DFT results

Ba3Ga2Sb4 (C2/m), holes
functional: HSE06 + spin-orbit coupling
thermopower at 300 K for a doping level of 1e+21 cm⁻³: 31 uV/K

beta-Co2As2O7 (C2/m, No. 12)
functional: SevenNet-0 (machine-learned potential)
wavenumber of the lowest-lying optical phonon at the Brillouin zone centre (negative if imaginary): -72.22 cm-1